According to r2SCAN meta-GGA, BaIr$_{2}$Sn$_{2}$ (P4/nmm, No. 129) has an absorptive part of the interband relative permittivity at 3 eV of 8.6 and an absorptive part of the interband relative permittivity at 5 eV of 6.6. According to r²SCAN with spin–orbit coupling, BiAs2S4 (P1) (remark: The undoped crystal's own electrons and holes change the coefficient by 10 μV/K or more up to 10¹⁸ per cm³ at 900 K, and the second set's often at heavier doping and lower temperature too. Those values hang on the gap, and on giving electrons and holes the same relaxation time. r2SCAN usually makes a gap too narrow. HSE06 gives these bands a gap of 1.36 eV) has an undoped Seebeck coefficient along the best-conducting direction at 600 K of -556 μV K⁻¹, an undoped Seebeck coefficient along the best-conducting direction at 900 K of -416 μV K⁻¹, a thermopower S at 600 K (undoped, direction of second-highest electrical conductivity) of -105 μV K⁻¹, a thermopower S at 900 K (undoped, direction of second-highest electrical conductivity) of -125 μV K⁻¹, a S (undoped, third-best conducting axis, 600 K) of 490 μV K⁻¹ and a S (undoped, third-best conducting axis, 900 K) of 314 μV K⁻¹. At the r²SCAN+U+rVV10 level, FeSn$_{2}$(BO$_{3}$)$_{2}$ (C2/m, No. 12) shows an EFG V$_{zz}$ (Fe) of 14.3 ×10²¹ V/m², a Fe-site field-gradient asymmetry parameter of 0.93, an EFG V$_{zz}$ (Sn) of -25.7 ×10²¹ V/m², a Sn-site field-gradient asymmetry parameter of 0.18, an EFG V$_{zz}$ (B) of 2.72 ×10²¹ V/m² and a B-site field-gradient asymmetry parameter of 0.01. At the r2SCAN meta-GGA level, half-Heusler GdPtSb (calculated at 300 K) shows a frequency ω at which the normalized cumulative κ$_{L}$ reaches 50% of 47 1/cm and a frequency ω at which the normalized cumulative κ$_{L}$ reaches 90% of 141 1/cm. At the HSEsol level, K$_{2}$SnTe$_{4}$ (P2$_{1}$/c, No. 14) shows a formation energy of -0.6 eV atom⁻¹. According to r²SCAN+U, Ca$_{12}$Co$_{7}$ScO$_{24}$ (C2, No. 5) has a closest Co–O contact distance of 1.89 angstrom, a closest Sc–O contact distance of 2.10 angstrom and a closest Ca–O contact distance of 2.28 angstrom. At the r²SCAN+rVV10 level, BiHg$_{2}$I$_{2}$ (P-1, No. 2) shows an average volume per atom of 36 Å3/atom. At the r²SCAN+rVV10 level, YAu$_{4}$P$_{2}$F (Cmmm, No. 65) shows a density ρ of 8.71 g/cc, an E$_{hull}$ (compound itself excluded from the hull) of 281 meV atom⁻¹, a cohesive energy (E$_{coh}$) of 4.28 eV atom⁻¹ and an electronic DOS g(E$_{F}$) of 0.19 per eV per atom.